Calculated properties

We ran HSE06 with spin–orbit coupling on n-type carriers in AgBSe2 [P-1, triclinic] and found that its thermoelectric power at 300 K and a carrier density of 1e+18 cm⁻³ is -413 uV/K, its thermoelectric power at 300 K and a carrier density of 1e+19 cm⁻³ is -223 uV/K, its thermoelectric power at 300 K and a carrier density of 1e+20 cm⁻³ is -82 uV/K and its thermoelectric power at 300 K and a carrier density of 1e+21 cm⁻³ is -21 uV/K.
When electrons in SrGa4O7 [Pmn21] is calculated with HSE06 with spin–orbit coupling, the thermoelectric power at 300 K and a carrier density of 1e+18 cm⁻³ is -363 uV/K, the thermoelectric power at 300 K and a carrier density of 1e+19 cm⁻³ is -177 uV/K and the thermoelectric power at 300 K and a carrier density of 1e+20 cm⁻³ is -51 uV/K.